| Crystal | Space group | Case | Theory | Remark | Result |
|---|---|---|---|---|---|
| antiperovskite SrPt3P | - | - | PBEsol + SOC | - | temperature coefficient of resistivity at 300 K 0.34 % per K; electrical resistivity at 77 K 20 μΩ·cm; ρ_wire (8 nm, 300 K, best of three axes) 92 μΩ·cm; current-weighted average electron MFP ⟨ℓ⟩ at 300 K 3.1 nm; transport relaxation time τtr (Drude model, 300 K) 4.5 fs; Wiedemann–Franz electronic thermal conductivity at 300 K 8.0 W/mK |
| HfZrO4 | Pc | Sr-for-Hf substitution complexed with an Al-for-Hf substitution, ordered alloy structure | HSE06 hybrid DFT | the host may rearrange around Al_Hf–Sr_Hf(-1) | association energy (> 0 is attractive) for Al_Hf[-] + Sr_Hf[0] → (Al_Hf-Sr_Hf)[-] 1.48 eV |
| orthorhombic C6H4INS2 | P212121 | - | r²SCAN+rVV10 | - | per-atom electron population of the occupied S(3p) states 3.3; DOS-weighted average of E − E_VBM over occupied S 3p states -5.03 eV; per-atom electron population of the occupied I(5p) states 5.5; DOS-weighted average of E − E_VBM over occupied I 5p states -0.56 eV |
| tetragonal BaCaZn | P4/nmm | Ag-for-Zn substitution, substituted fraction x = 1/8 | r²SCAN+D4 | - | density of electronic states g(E) within roughly 0.4 eV on either side of the Fermi level 0.899 states/eV per atom |
| rhombohedral HgSbAs | R3m | - | HSE06 hybrid DFT | - | computed band gap Eg 0.00 eV |
| orthorhombic La4SbP3 | Pmmm | - | r²SCAN+rVV10 | - | D(EF) 0.040 per eV per atom |
| tetragonal La2ScMg3 | P4/mmm | - | r2SCAN meta-GGA | - | D(EF) 0.89 per eV per atom |
| kieserite-type MgSeO4·H2O | - | - | r2SCAN meta-GGA | - | principal EFG component Vzz at the Mg site 1.29 ×10²¹ V/m²; electric field gradient asymmetry η at the magnesium nucleus 0.34; modulus of the magnesium nuclear quadrupole coupling e²Qq/h 6.23 MHz; highest NQR transition frequency for Mg 1.83 MHz; principal EFG component Vzz at the H site 3.10 ×10²¹ V/m²; electric field gradient asymmetry η at the hydrogen nucleus 0.09 |
| monoclinic Al8P5Sb3 | Pm | - | PET-OMAD-S (machine-learned potential) | - | lowest optical-branch frequency at the BZ center (negative for an imaginary mode) 45.55 cm^-1 |
| amorphous In0.6Ge0.26Sn0.14Ox | - | - | r²SCAN+rVV10 | a learned potential made the glass | harmonic specific heat at 500 K 0.457 J/(g K); harmonic specific heat at 600 K 0.472 J/(g K) |
| monoclinic Na3Cd2TcO6 | C2/m | - | r2SCAN meta-GGA | - | volume 12.3 Å^3/atom |
| triclinic Au(SeO3)Cl | P-1 | Co-for-Au substitution, 2i position, fractional coordinates 0.0, 0.58, 0.19 | r²SCAN+rVV10 with HSE06 band edges | - | no. of unpaired electrons for defect charge +1 3; no. of unpaired electrons for defect charge 0 2; no. of unpaired electrons for defect charge -1 3 |
| orthorhombic Hf5TaCo6 | Immm | - | r2SCAN meta-GGA | - | D(EF) 0.51 per eV per atom |
| orthorhombic UCo2B | Cmcm | - | r2SCAN meta-GGA | - | computed band gap Eg 0.00 eV |
| monoclinic ZnB2S4O16 | P21/c | - | r2SCAN meta-GGA | - | bulk modulus K 54 GPa |
| monoclinic Na3CrV2Se6 | C2/m | - | r2SCAN meta-GGA | - | magnetic moment at the Cr site 2.99 μ_B; magnetic moment at the V site 1.89 μ_B |